Calculated properties

According to r2SCAN+U and HSE06, CoTiTeO6 (P-31c) has a strongest infrared line of 323 cm-1, a strongest infrared line's intensity of 2838 km/mol, a total infrared intensity of 8619 km/mol and a highest polar longitudinal frequency of 753 cm-1.
According to r²SCAN, KCN7 (P21/c) (remark: without LO-TO splitting) has a highest zone-center phonon frequency of 2258 cm-1.